Calculated properties

amorphous Si39Se50Te11 | r2SCAN+rVV10 (remark: a learned potential made the glass; its conductivities tend to be high) | Cahill–Pohl κ_min at 300 K: 0.31 W m⁻¹ K⁻¹ | κ_min (Cahill-Pohl, high-T limit): 0.31 W m⁻¹ K⁻¹ | compressional wave velocity: 2.59 km s⁻¹ | shear wave velocity: 1.48 km s⁻¹
melt-quenched amorphous indium tin oxide (In₀.₅₄Sn₀.₄₆O₁.₇₃) | r2SCAN+rVV10 (remark: a learned potential made the glass) | Cahill–Pohl κ_min at 300 K: 0.91 W m⁻¹ K⁻¹ | κ_min (Cahill-Pohl, high-T limit): 1.0 W m⁻¹ K⁻¹ | compressional wave velocity: 5.05 km s⁻¹ | shear wave velocity: 2.53 km s⁻¹
melt-quenched amorphous Ge–Si–As–Se (30 at.% Ge, 12 at.% Si, 28 at.% As and 30 at.% Se) | r2SCAN+rVV10 (remark: a learned potential made the glass; its conductivities tend to be high) | Cahill–Pohl κ_min at 300 K: 0.41 W m⁻¹ K⁻¹ | κ_min (Cahill-Pohl, high-T limit): 0.42 W m⁻¹ K⁻¹ | compressional wave velocity: 3.08 km s⁻¹ | shear wave velocity: 1.74 km s⁻¹
a-H48Si30C17N5 (density 2.214 g/cm³) | r2SCAN+rVV10 (remark: a learned potential made the glass) | Cahill–Pohl κ_min at 300 K: 1.6 W m⁻¹ K⁻¹ | κ_min (Cahill-Pohl, high-T limit): 2.2 W m⁻¹ K⁻¹ | compressional wave velocity: 8.13 km s⁻¹ | shear wave velocity: 4.50 km s⁻¹
melt-quenched amorphous hafnium titanium silicon oxide (Ti/(Hf+Ti+Si) = 0.27, Si/(Hf+Ti+Si) = 0.22) | r2SCAN+rVV10 (remark: a learned potential made the glass) | Cahill–Pohl κ_min at 300 K: 0.97 W m⁻¹ K⁻¹ | κ_min (Cahill-Pohl, high-T limit): 1.1 W m⁻¹ K⁻¹ | compressional wave velocity: 5.01 km s⁻¹ | shear wave velocity: 2.69 km s⁻¹
amorphous As32Ge32Se36 | r2SCAN+rVV10 (remark: a learned potential made the glass; its conductivities tend to be high) | Cahill–Pohl κ_min at 300 K: 0.36 W m⁻¹ K⁻¹ | κ_min (Cahill-Pohl, high-T limit): 0.37 W m⁻¹ K⁻¹ | compressional wave velocity: 2.78 km s⁻¹ | shear wave velocity: 1.56 km s⁻¹
melt-quenched amorphous In–Ge–Se (6 at.% In, 46 at.% Ge and 48 at.% Se) | r2SCAN+rVV10 (remark: a learned potential made the glass; its conductivities tend to be high) | Cahill–Pohl κ_min at 300 K: 0.39 W m⁻¹ K⁻¹ | κ_min (Cahill-Pohl, high-T limit): 0.40 W m⁻¹ K⁻¹ | compressional wave velocity: 3.00 km s⁻¹ | shear wave velocity: 1.65 km s⁻¹
melt-quenched amorphous AlSiHfOx (Al:Si:Hf = 49:28:23) | r2SCAN+rVV10 (remark: a learned potential made the glass) | Cahill–Pohl κ_min at 300 K: 1.1 W m⁻¹ K⁻¹ | κ_min (Cahill-Pohl, high-T limit): 1.3 W m⁻¹ K⁻¹ | compressional wave velocity: 5.83 km s⁻¹ | shear wave velocity: 3.28 km s⁻¹
melt-quenched amorphous Ga–Te–Se (7 at.% Ga, 78 at.% Te and 15 at.% Se) | r2SCAN+rVV10 (remark: a learned potential made the glass; its conductivities tend to be high) | Cahill–Pohl κ_min at 300 K: 0.23 W m⁻¹ K⁻¹ | κ_min (Cahill-Pohl, high-T limit): 0.23 W m⁻¹ K⁻¹ | compressional wave velocity: 2.13 km s⁻¹ | shear wave velocity: 1.15 km s⁻¹
amorphous Si23Se77 | r2SCAN+rVV10 (remark: a learned potential made the glass; its conductivities tend to be high) | Cahill–Pohl κ_min at 300 K: 0.24 W m⁻¹ K⁻¹ | κ_min (Cahill-Pohl, high-T limit): 0.24 W m⁻¹ K⁻¹ | compressional wave velocity: 2.06 km s⁻¹ | shear wave velocity: 1.09 km s⁻¹
melt-quenched amorphous Ge–Se (26 at.% Ge and 74 at.% Se) | r2SCAN+rVV10 (remark: a learned potential made the glass; its conductivities tend to be high) | Cahill–Pohl κ_min at 300 K: 0.24 W m⁻¹ K⁻¹ | κ_min (Cahill-Pohl, high-T limit): 0.24 W m⁻¹ K⁻¹ | compressional wave velocity: 2.09 km s⁻¹ | shear wave velocity: 1.11 km s⁻¹
melt-quenched amorphous silicon germanium oxide (Ge/(Si+Ge) = 0.3) | r2SCAN+rVV10 (remark: a learned potential made the glass; the cells have voids) | Cahill–Pohl κ_min at 300 K: 0.93 W m⁻¹ K⁻¹ | κ_min (Cahill-Pohl, high-T limit): 1.0 W m⁻¹ K⁻¹ | compressional wave velocity: 5.11 km s⁻¹ | shear wave velocity: 3.07 km s⁻¹
melt-quenched amorphous germanium silicon oxide (Si/(Ge+Si) = 0.42) | r2SCAN+rVV10 (remark: a learned potential made the glass) | Cahill–Pohl κ_min at 300 K: 0.81 W m⁻¹ K⁻¹ | κ_min (Cahill-Pohl, high-T limit): 0.87 W m⁻¹ K⁻¹ | compressional wave velocity: 4.42 km s⁻¹ | shear wave velocity: 2.67 km s⁻¹
melt-quenched amorphous HfTaZrOx (Hf:Ta:Zr = 76:17:7) | r2SCAN+rVV10 (remark: a learned potential made the glass) | Cahill–Pohl κ_min at 300 K: 0.91 W m⁻¹ K⁻¹ | κ_min (Cahill-Pohl, high-T limit): 1.0 W m⁻¹ K⁻¹ | compressional wave velocity: 4.76 km s⁻¹ | shear wave velocity: 2.47 km s⁻¹
amorphous Zn63Sn22In15 oxide | r2SCAN+rVV10 (remark: a learned potential made the glass) | Cahill–Pohl κ_min at 300 K: 0.95 W m⁻¹ K⁻¹ | κ_min (Cahill-Pohl, high-T limit): 1.1 W m⁻¹ K⁻¹ | compressional wave velocity: 5.20 km s⁻¹ | shear wave velocity: 2.58 km s⁻¹
melt-quenched amorphous SiC (atomic ratio Si:C = 18:82, 2.303 g/cm3) | r2SCAN+rVV10 (remark: a learned potential made the glass) | Cahill–Pohl κ_min at 300 K: 1.6 W m⁻¹ K⁻¹ | κ_min (Cahill-Pohl, high-T limit): 2.6 W m⁻¹ K⁻¹ | compressional wave velocity: 10.5 km s⁻¹ | shear wave velocity: 6.16 km s⁻¹
amorphous Ge24As10Te42Se24 | r2SCAN+rVV10 (remark: a learned potential made the glass; its conductivities tend to be high) | Cahill–Pohl κ_min at 300 K: 0.25 W m⁻¹ K⁻¹ | κ_min (Cahill-Pohl, high-T limit): 0.25 W m⁻¹ K⁻¹ | compressional wave velocity: 2.21 km s⁻¹ | shear wave velocity: 1.20 km s⁻¹
melt-quenched amorphous AlSiHfOx (Al:Si:Hf = 46:38:16) | r2SCAN+rVV10 (remark: a learned potential made the glass) | Cahill–Pohl κ_min at 300 K: 1.1 W m⁻¹ K⁻¹ | κ_min (Cahill-Pohl, high-T limit): 1.3 W m⁻¹ K⁻¹ | compressional wave velocity: 5.77 km s⁻¹ | shear wave velocity: 3.28 km s⁻¹
melt-quenched amorphous AsSe (atomic ratio As:Se = 10:90) | r2SCAN+rVV10 (remark: a learned potential made the glass; its conductivities tend to be high) | Cahill–Pohl κ_min at 300 K: 0.23 W m⁻¹ K⁻¹ | κ_min (Cahill-Pohl, high-T limit): 0.23 W m⁻¹ K⁻¹ | compressional wave velocity: 1.97 km s⁻¹ | shear wave velocity: 1.07 km s⁻¹
melt-quenched amorphous InGaSnZnOx (In:Ga:Sn:Zn = 33:26:22:19) | r2SCAN+rVV10 (remark: a learned potential made the glass) | Cahill–Pohl κ_min at 300 K: 0.93 W m⁻¹ K⁻¹ | κ_min (Cahill-Pohl, high-T limit): 1.0 W m⁻¹ K⁻¹ | compressional wave velocity: 5.05 km s⁻¹ | shear wave velocity: 2.56 km s⁻¹
amorphous Zn63In24Ga13 oxide | r2SCAN+rVV10 (remark: a learned potential made the glass) | Cahill–Pohl κ_min at 300 K: 0.92 W m⁻¹ K⁻¹ | κ_min (Cahill-Pohl, high-T limit): 1.0 W m⁻¹ K⁻¹ | compressional wave velocity: 5.03 km s⁻¹ | shear wave velocity: 2.49 km s⁻¹
melt-quenched amorphous TiZrTaOx (Ti:Zr:Ta = 50:35:15) | r2SCAN+rVV10 (remark: a learned potential made the glass) | Cahill–Pohl κ_min at 300 K: 1.1 W m⁻¹ K⁻¹ | κ_min (Cahill-Pohl, high-T limit): 1.3 W m⁻¹ K⁻¹ | compressional wave velocity: 5.79 km s⁻¹ | shear wave velocity: 3.03 km s⁻¹
melt-quenched amorphous silicon titanium oxide (Si₀.₇₇Ti₀.₂₃O₂) | r2SCAN+rVV10 (remark: a learned potential made the glass) | Cahill–Pohl κ_min at 300 K: 0.97 W m⁻¹ K⁻¹ | κ_min (Cahill-Pohl, high-T limit): 1.1 W m⁻¹ K⁻¹ | compressional wave velocity: 5.43 km s⁻¹ | shear wave velocity: 3.21 km s⁻¹
melt-quenched amorphous SiNaBOx (Si:Na:B = 54:30:16) | r2SCAN+rVV10 (remark: a learned potential made the glass) | Cahill–Pohl κ_min at 300 K: 0.90 W m⁻¹ K⁻¹ | κ_min (Cahill-Pohl, high-T limit): 1.0 W m⁻¹ K⁻¹ | compressional wave velocity: 4.86 km s⁻¹ | shear wave velocity: 2.81 km s⁻¹
melt-quenched amorphous SiAlMgSrOx (Si:Al:Mg:Sr = 57:16:16:11) | r2SCAN+rVV10 (remark: a learned potential made the glass) | Cahill–Pohl κ_min at 300 K: 1.1 W m⁻¹ K⁻¹ | κ_min (Cahill-Pohl, high-T limit): 1.2 W m⁻¹ K⁻¹ | compressional wave velocity: 5.95 km s⁻¹ | shear wave velocity: 3.33 km s⁻¹
melt-quenched amorphous Ge–Sb–Se (34 at.% Ge, 34 at.% Sb and 32 at.% Se) | r2SCAN+rVV10 (remark: a learned potential made the glass; its conductivities tend to be high) | Cahill–Pohl κ_min at 300 K: 0.36 W m⁻¹ K⁻¹ | κ_min (Cahill-Pohl, high-T limit): 0.37 W m⁻¹ K⁻¹ | compressional wave velocity: 2.89 km s⁻¹ | shear wave velocity: 1.64 km s⁻¹
amorphous Ge24Sb19Se44S13 | r2SCAN+rVV10 (remark: a learned potential made the glass; its conductivities tend to be high) | Cahill–Pohl κ_min at 300 K: 0.30 W m⁻¹ K⁻¹ | κ_min (Cahill-Pohl, high-T limit): 0.31 W m⁻¹ K⁻¹ | compressional wave velocity: 2.46 km s⁻¹ | shear wave velocity: 1.36 km s⁻¹
melt-quenched amorphous Ge–As–Te–Se (36 at.% Ge, 16 at.% As, 31 at.% Te and 17 at.% Se) | r2SCAN+rVV10 (remark: a learned potential made the glass; its conductivities tend to be high) | Cahill–Pohl κ_min at 300 K: 0.31 W m⁻¹ K⁻¹ | κ_min (Cahill-Pohl, high-T limit): 0.31 W m⁻¹ K⁻¹ | compressional wave velocity: 2.55 km s⁻¹ | shear wave velocity: 1.42 km s⁻¹
melt-quenched amorphous AlTiOx (Al:Ti = 50:50) | r2SCAN+rVV10 (remark: a learned potential made the glass) | Cahill–Pohl κ_min at 300 K: 1.4 W m⁻¹ K⁻¹ | κ_min (Cahill-Pohl, high-T limit): 1.8 W m⁻¹ K⁻¹ | compressional wave velocity: 7.40 km s⁻¹ | shear wave velocity: 3.96 km s⁻¹
amorphous La53Ta27Al15Hf5 oxide | r2SCAN+rVV10 (remark: a learned potential made the glass) | Cahill–Pohl κ_min at 300 K: 0.76 W m⁻¹ K⁻¹ | κ_min (Cahill-Pohl, high-T limit): 0.82 W m⁻¹ K⁻¹ | compressional wave velocity: 4.39 km s⁻¹ | shear wave velocity: 2.24 km s⁻¹
melt-quenched amorphous BaTiO (atomic ratio Ba:Ti:O = 20:20:60) | r2SCAN+rVV10 (remark: a learned potential made the glass) | Cahill–Pohl κ_min at 300 K: 0.67 W m⁻¹ K⁻¹ | κ_min (Cahill-Pohl, high-T limit): 0.72 W m⁻¹ K⁻¹ | compressional wave velocity: 4.25 km s⁻¹ | shear wave velocity: 2.10 km s⁻¹
melt-quenched amorphous B–N (76 at.% B and 24 at.% N, 2.393 g/cm3) | r2SCAN+rVV10 (remark: a learned potential made the glass) | Cahill–Pohl κ_min at 300 K: 1.9 W m⁻¹ K⁻¹ | κ_min (Cahill-Pohl, high-T limit): 3.7 W m⁻¹ K⁻¹ | compressional wave velocity: 12.1 km s⁻¹ | shear wave velocity: 7.40 km s⁻¹